Computed values

r2SCAN predicts that Pd3Ni2 (No. 139) has a ΔHf of 0.00 eV atom⁻¹.
r2SCAN gives MoPt (Pmma) (-1% uniaxial strain along [001]) (remark: without LO-TO splitting) a highest phonon wavenumber at q = 0 (without LO–TO splitting) of 228 cm^-1.
r2SCAN gives GaRu2Sc (No. 123) an average imaginary part of the interband relative permittivity (800–2500 nm) of 16.
r²SCAN+rVV10 predicts that Ba6Te3SeS2 (No. 12) (at 300 K) has a lattice thermal conductivity along the a axis of 3.4 W/mK, a b-axis lattice thermal conductivity of 3.1 W/mK and a κL along c of 3.7 W/mK.
r²SCAN+rVV10 gives a neutral vacant In site (Va_In) in gamma-indium monoselenide (No. 160) (site 3a at 0 0 0.11, In-rich) a formation energy without structural relaxation of 3.85 eV.
r2SCAN predicts that Li2PbO3 (C2/c) has a single-crystal elastic constant C44 of 52.9 GPa, a single-crystal elastic constant C55 of 45.9 GPa, a single-crystal elastic constant C66 of 53.5 GPa, a single-crystal elastic constant C15 of 29.3 GPa, a single-crystal elastic constant C25 of -11.0 GPa and a single-crystal elastic constant C35 of 12.2 GPa.
r²SCAN with spin–orbit coupling predicts that RhKRb2Cl6 (No. 164) has a spin splitting ΔEVB of 0.00 meV, a spin-splitting parameter α of the valence band of 0.00 eV Å, a conduction-band spin splitting Δc of 0.00 meV and a spin-splitting coefficient αCB of 0.00 eV Å.
rev-vdW-DF2 gives Mo replacing Ti (Mo_Ti) in MAX-phase GaTi2N (1 in 16) (remark: doubtful: it includes the strain energy of another functional's geometry) a ΔE_sub of 1.85 eV.
MACE-MPA-0 (machine-learned potential) gives Pb2CdZnSe4 (Pmmm) a ΔHf of -0.42 eV atom⁻¹.
r²SCAN+rVV10 predicts that Mg2P2Se6 (No. 148) has a F_vib including zero-point energy at 50 K of 38 meV/atom, a F_vib including zero-point energy at 100 K of 34 meV/atom, a F_vib including zero-point energy at 200 K of 15 meV/atom, a F_vib including zero-point energy at 298 K of -13 meV/atom, a F_vib including zero-point energy at 600 K of -141 meV/atom and a F_vib including zero-point energy at 1000 K of -369 meV/atom.
PBEsol+DMFT predicts that a neutral vacant Fe site (Va_Fe) in Zn3FeHf4 (No. 123) (32-atom cell) has a largest long-lived d-shell local moment in the paramagnetic state of 0.500 μB and a maximum short-time (τ = 0) d-shell moment of 1.772 μB.
r2SCAN gives CuLa (No. 63) a calculated band gap Eg of 0.00 eV.